First-principles data

crystal  symmetry  theory  result
Pt4ZrS5Se5  P3m1, trigonal  r2SCAN+D3(BJ)  unit cell volume (15 atoms) 310.2 Å³
RbAlSiTe4  C2/c  r2SCAN+rVV10  unit cell volume (Z = 8) 2264 Å³; volume per atom 40.43 Å³
AgMg2AlO4  I-42m, tetragonal  DFT-HSE06  unit cell volume (Z = 2) 195.2 Å³; volume per atom 12.20 Å³
SrGePN3  P212121  DFT-r2SCAN  unit cell volume 324.7 Å³; number of formula units Z 4; volume per atom 13.53 Å³